r2SCAN predicts that Ga3GeRhY (I4mm, no. 107) has an E_form of -0.66 eV/atom.
r2SCAN predicts that Hf8Ni21 (P-1, no. 2) has an E_form of -0.46 eV/atom.
r2SCAN predicts that N2ScTi (R-3m, no. 166) has an E_form of -2.06 eV/atom.
r2SCAN predicts that Ag2PdTi3 (P4/mmm, no. 123) has an E_form of -0.14 eV/atom.